Computed values

In0.3125Al0.6875N/GaN on In0.3125Al0.6875N(10−10) by HSE06 + spin-orbit coupling -> computed bandgap of the first layer 2.994 eV, computed bandgap of the second layer 3.043 eV